Simulation summary

Crystal  Symmetry  Case  measured  Theory  Remark  net magnetic moment μ [μB per atom]
Ga24Si5CO48  P2/m  -  -  r²SCANh  -  0.00
FePt$_{12}$In$_3$  P4/mmm  -  -  mBEEF  -  0.30
Ni$_4$Ga$_3$Ge$_4$  R3m  -  -  DFT (r2SCAN)  -  0.00
SiB$_2$S$_3$  Im$\bar{3}$  -  -  DFT (r2SCAN)  -  0.00
MoSe$_2$ (molybdenum diselenide)  Pa$\bar{3}$  -  -  BEEF-vdW  -  0.67
GdMg$_3$  Fm$\bar{3}$m  -  -  DFT (r2SCAN)  -  0.00
rutile chromium dioxide  P4$_2$/mnm  -  saturation moment per atom 0.67 μB (approximate)  LAK  -  0.67
Pd$_3$Co$_2$In$_2$  C2/m  +3% biaxial strain in the (100) plane, other dimensions held  -  DFT (r2SCAN)  -  0.58
Y$_2$CoNi$_5$  R3m  -  -  DFT (r2SCAN)  the magnetic order is undecided  0.29
CoCu$_5$  Cmmm  on the lattice of PdCu5  -  DFT (PBEsol)  -  0.22
Ba$_2$HfO$_4$  I4/mmm  -  -  hybrid DFT (HSE06)  -  0.00
Ru$_3$GaGe$_2$  Cmmm  -  -  DFT (r2SCAN)  -  0.00
La$_2$Bi$_4$O$_9$  P2$_1$/c  -  -  DFT (r2SCAN)  -  0.00
Ni$_8$P  I4/mmm  (110) facet, 10.3 Å film  -  DFT (PBEsol)  -  0.29
Sr$_2$Fe$_2$O$_5$  Pbam  -  -  r²SCAN+U  -  0.00
CdAsP  C2  -  -  r²SCAN+rVV10  -  0.00
NiRh$_4$IrGa$_2$  P4/mmm  -  -  DFT (r2SCAN)  -  0.00
Fr$_4$OsO$_4$  I4/m  -  -  r²SCAN+rVV10  -  0.00
Sc$_2$Zr  C2/c  -  -  DFT (r2SCAN)  -  0.00
YMnInTe$_3$  Cmcm  -  -  r²SCAN+rVV10  -  0.00
TlIn$_2$PuI$_6$  R3  -  -  r²SCAN+U  -  0.50
C10H12CoN2O6S  C2/c  -  -  r²SCAN+rVV10  -  0.00
Rh$_3$NiGa$_2$  P$\bar{3}$m1  -  -  DFT (r2SCAN)  doubtful: two programs disagree under PBEsol  0.30
Cu2SiO5  P4/nmm  -  -  DFT (r2SCAN)  -  0.00